First-principles data

Compound, Space group, Method, Intensity reflection coefficient at 450 nm [%], Intensity reflection coefficient at 550 nm [%], Intensity reflection coefficient at 633 nm [%], Intensity reflection coefficient at 650 nm [%]
orthorhombic LaRe₄GeSi, "Amm2, orthorhombic", r2SCAN, 49, 44, 43, 43
tetragonal Ba₂Ag₃ZnIn₄, "P4̄m2, tetragonal", r2SCAN, 49, 67, 68, 68